Computed values

Crystal, Symmetry, Case, Method, Remark, Result
Y₂CoSn₄, Amm2, -, DFT-r2SCAN, -, elastic constant (C44) 30.2 GPa; elastic constant (C55) 35.0 GPa; elastic constant (C66) 45.1 GPa
Ba₂AgSb, Fm-3m, electron trapped by its own lattice distortion, r2SCAN+rVV10, no self-trapped carrier was found, trapping energy 0.00 eV
Cd3Br2, Fddd, -, r2SCAN+D4, -, net moment 0.00 μB/atom
Pd2Pt, Pnma, -, "r2SCAN, intrinsic part, bands filled at 300 K", -, spin Hall conductivity in r2SCAN with the spin along its own flow 688 ħ/e S/cm; spin Hall conductivity in r2SCAN 1642 ħ/e S/cm
Y₃Mg₃IrCuAg, P-6, -, DFT-r2SCAN, -, field gradient Vzz (Cu) 0.75 ×10²¹ V/m²; field gradient's asymmetry (Cu) 0.00; quadrupole coupling size (Cu) 3.96 MHz; highest NQR line (Cu) 1.98 MHz; field gradient Vzz (Ag) 4.85 ×10²¹ V/m²; field gradient's asymmetry (Ag) 0.00
Zr₃W₃C₅, Cm, "(001) biaxial strain, ε = +2%", rev-vdW-DF2, -, "density of states within about 0.4 eV of the Fermi level 0.386 states/eV per atom; energy relative to the unstrained cell 13.07 meV/atom; mean in-plane stress, positive in tension 8.216 GPa"
AlGaP (Al content 10.8%), F-43m, statistically disordered mixed crystal, DFT-r2SCAN, -, mixing energy 1.1 meV/atom; interaction parameter 0.023 eV per shared site; density 3.93 g/cm³; volume above Vegard's law 0.0 %
Ga₆Ge₅, R-3c, -, DFT-r2SCAN, -, density 5.85 g/cm³; energy above competing phases 69 meV/atom; cohesive energy 3.24 eV/atom
MgZr₃Pd₄, I4/mmm, -, DFT-r2SCAN, -, states at the Fermi level 0.76 per eV per atom
Y₂ScPtAu₂In₃, Amm2, -, DFT-r2SCAN, -, states at Fermi level with spin-orbit coupling 0.45 per eV per atom
Ca2In2Bi3, C2/m, "(001) surface, 10.5 Å film", DFT-PBEsol, -, density of states within about 0.2 eV of the Fermi level 0.470 states/eV per atom
Cd₂MnO₃, P-3m1, -, DFT-PBEsol, -, density of states within about 0.2 eV of the Fermi level 0.237 states/eV per atom; spin polarisation near the Fermi level 85.16 %; largest spin moment on one atom 4.020 μB